DFT results

## Ga3Ru4Fe [I4/mmm]
DFT-r2SCAN results
shear modulus: 113 GPa
Young's modulus: 291 GPa
Poisson ratio: 0.29
density: 10.4 g/cm³
hydrostatic bulk modulus: 231 GPa
universal anisotropy index: 0.33

## CuNi3 [C2/m]
DFT-r2SCAN results
colour CIELAB (L*): 85
colour CIELAB (a*): 0.00
colour CIELAB (b*): 4
colour CIELAB (C*): 4

## L10 PtCr [P4/mmm]
DFT-r2SCAN results
magnetic moment: 0.0 μB per atom

## Sn3Lu5O [Fmmm], V_{O} (q = 0), 36-atom cell, from the pure elements
DFT-HSE06 results
remark: doubtful: it includes the strain energy of another functional's geometry
formation energy: 6.2 eV

## MoSeBr [F-43m]
DFT-r2SCAN results
electron effective mass: 0.87 electron masses

## Lu4Sr3O9 [R3]
DFT-r2SCAN results
lattice thermal conductivity along a at 300 K by the Boltzmann equation in r2SCAN: 3.53 W/(m K)
lattice thermal conductivity along b at 300 K by the Boltzmann equation in r2SCAN: 3.53 W/(m K)
lattice thermal conductivity along c at 300 K by the Boltzmann equation in r2SCAN: 4.26 W/(m K)
free path beyond which half of the heat is carried at 300 K by the Boltzmann equation in r2SCAN: 60.6 nm
mean lattice thermal conductivity with one isotope of each element at 300 K by the Boltzmann equation in r2SCAN: 3.77 W/(m K)
share of the heat-carrying phonons' scattering that is by four-phonon collisions at 300 K by the Boltzmann equation in r2SCAN: 10.2 %

## C12H8O2 [P2_1/c]
r2SCAN+rVV10 results
energy above hull: 276 meV/atom
cohesive energy: 5.39 eV/atom
density: 1.51 g/cm³

## Ta2TiN [P4/nmm]
PET-OMAD-S (machine-learned potential) results
volume: 14 Å³ per atom